Calculated properties

| crystal | space group | method | result | observed |
|---|---|---|---|---|
| ZnCa2N2 | C2/m, no. 12 | DFT (r2SCAN) | shear modulus 33.4 GPa; Young's modulus 86.0 GPa; Poisson ratio 0.29; density 3.53 g/cm³; hydrostatic bulk modulus 61.5 GPa; universal anisotropy index 1.7 | - |
| SnSr4Se2S3 | R-3m, no. 166 | DFT (r2SCAN) | shear modulus 32 GPa; Young's modulus 80 GPa | - |
| Ca2AgAu | Pmc21 | DFT (r2SCAN) | shear modulus 19.2 GPa; Young's modulus 50.6 GPa; Poisson ratio 0.32; density 6.19 g/cm³; hydrostatic bulk modulus 45.5 GPa; universal anisotropy index 0.43 | - |
| ZrRh6Zn5 | Cmmm | DFT (r2SCAN) | shear modulus 78.0 GPa; Young's modulus 206 GPa; Poisson ratio 0.32; density 10.3 g/cm³; hydrostatic bulk modulus 193 GPa; universal anisotropy index 0.41 | - |
| ZnSnWO6 | P-31c | DFT (r2SCAN) | shear modulus 89.2 GPa; Young's modulus 233 GPa; Poisson ratio 0.31; density 7.67 g/cm³; hydrostatic bulk modulus 200 GPa; universal anisotropy index 0.14 | - |
| TaO2 | I41/amd | DFT (r2SCAN) | shear modulus 108 GPa; Young's modulus 279 GPa; Poisson ratio 0.29; density 10 g/cm³; hydrostatic bulk modulus 199 GPa; universal anisotropy index 4.1 | TaO2 (tetragonal, P42/mnm): density = 10 g/cm³ (298 K) |
| Ru2NaK3O8 | C2/c, no. 15 | DFT (r2SCAN) | shear modulus 17.4 GPa; Young's modulus 43.7 GPa; Poisson ratio 0.26; density 3.38 g/cm³; hydrostatic bulk modulus 29.1 GPa; universal anisotropy index 0.56 | - |
| La2NTe | Cccm, no. 66 | r2SCAN+rVV10 | shear modulus 28.0 GPa; Young's modulus 70.3 GPa; Poisson ratio 0.25; density 6.14 g/cm³; hydrostatic bulk modulus 46.9 GPa; universal anisotropy index 0.49 | - |
| GaRuMn3V3 | R-3m, no. 166 | DFT (r2SCAN) | shear modulus 79 GPa; Young's modulus 194 GPa | - |
| YKGeCl6 | P-31c, no. 163 | r2SCAN+rVV10 | shear modulus 6.6 GPa; Young's modulus 17.8 GPa; Poisson ratio 0.34; density 2.56 g/cm³; hydrostatic bulk modulus 16.2 GPa; universal anisotropy index 1.9 | - |
| Zr2YO5Cl | P-3m1, no. 164 | r2SCAN+rVV10 | shear modulus 40 GPa; Young's modulus 103 GPa | - |
| C12H8AgN2O4 | P21/c | r2SCAN+rVV10 | shear modulus 8.1 GPa; Young's modulus 21.6 GPa; Poisson ratio 0.34; density 2.19 g/cm³; hydrostatic bulk modulus 15.8 GPa; universal anisotropy index 9.3 | - |
| K3Cu8Te2S4 | C2/m | DFT (r2SCAN) | shear modulus 20.4 GPa; Young's modulus 52.9 GPa; Poisson ratio 0.29; density 4.98 g/cm³; hydrostatic bulk modulus 41.0 GPa; universal anisotropy index 0.44 | - |
| LaPt3Si2 | C2/m | DFT (r2SCAN) | shear modulus 50.0 GPa; Young's modulus 135 GPa; Poisson ratio 0.35; density 11.9 g/cm³; hydrostatic bulk modulus 150 GPa; universal anisotropy index 0.77 | - |
| Li5SbO5 | C2/m, no. 12 | DFT (r2SCAN) | shear modulus 72 GPa; Young's modulus 175 GPa | - |
| Ru2TiHf | P4/mmm, no. 123 | DFT (r2SCAN) | shear modulus 109 GPa; Young's modulus 280 GPa | - |
| ZnRh2Mg2 | P4/mbm, no. 127 | DFT (r2SCAN) | shear modulus 43.7 GPa; Young's modulus 116 GPa; Poisson ratio 0.32; density 6.62 g/cm³; hydrostatic bulk modulus 103 GPa; universal anisotropy index 0.69 | - |
| PtSiS | P213, no. 198 | DFT (r2SCAN) | shear modulus 92.4 GPa; Young's modulus 232 GPa; Poisson ratio 0.26; density 8.65 g/cm³; hydrostatic bulk modulus 159 GPa; universal anisotropy index 0.32 | - |
| C8H10BaN2O7 | C2/c, no. 15 | r2SCAN+rVV10 | shear modulus 12.9 GPa; Young's modulus 34.2 GPa; Poisson ratio 0.33; density 2.40 g/cm³; hydrostatic bulk modulus 31.9 GPa; universal anisotropy index 0.73 | - |
| CoRuF6 | R-3 | r2SCAN+U | shear modulus 23.7 GPa; Young's modulus 58.1 GPa; Poisson ratio 0.23; density 4.56 g/cm³; hydrostatic bulk modulus 32.4 GPa; universal anisotropy index 3.0 | - |
| NiNaB3O7 | Cmme, no. 67 | r2SCAN+U | shear modulus 121 GPa; Young's modulus 295 GPa | - |
| GaNiZr | P-62c, no. 190 | DFT (r2SCAN) | shear modulus 83 GPa; Young's modulus 212 GPa | - |
| Ca5Se4S | Immm, no. 71 | r2SCAN+rVV10 | shear modulus 38.5 GPa; Young's modulus 93.9 GPa; Poisson ratio 0.22; density 3.62 g/cm³; hydrostatic bulk modulus 55.5 GPa; universal anisotropy index 0.37 | - |
| PdLaSbO6 | P-31c, no. 163 | DFT (r2SCAN) | shear modulus 55.3 GPa; Young's modulus 147 GPa; Poisson ratio 0.33; density 6.19 g/cm³; hydrostatic bulk modulus 143 GPa; universal anisotropy index 0.58 | - |